{"compound": "orthorhombic VBiCa2O6", "space_group": "Cmc2_1, #36", "system": "hole transport", "method": "HSE06+SOC", "highest power factor over relaxation time (300 K) [×10¹⁰ W/(m K² s)]": 9.2, "highest power factor over relaxation time (600 K) [×10¹⁰ W/(m K² s)]": 14, "highest power factor over relaxation time (900 K) [×10¹⁰ W/(m K² s)]": 17}
{"compound": "orthorhombic MgTeO4", "space_group": "Cmmm, #65", "system": "evaluated at temperature T = 300 K", "method": "DFT (r2SCAN)", "lattice thermal conductivity within one 100 nm grain (a) [W/(m K)]": 14, "lattice thermal conductivity within one 100 nm grain (b) [W/(m K)]": 5.4, "lattice thermal conductivity within one 100 nm grain (c) [W/(m K)]": 30}